First-principles data

With r2SCAN+U, we obtain for farringtonite-type cobaltous phosphate (P21/c) a mean voltage with Li down to 1.5 V of 2.68 V, a capacity for Li down to 1.5 V of 438 mAh/g, a change of volume with Li down to 1.5 V of 16 % and a share of the capacity that fully reducing Co could supply of 100 %.